Simulation summary

r2SCAN predicts that RhAsP (#4) has a compression modulus of 163 GPa.
r2SCAN gives Ag5Zn2Ga2 (#2) a compression modulus of 87 GPa.
r2SCAN predicts that Zr8FeRh3 (#21) has a compression modulus of 121 GPa.
MACE-MPA-0 (machine-learned potential) predicts that Ca2LaNbO6 (R3) has a compression modulus of 110 GPa.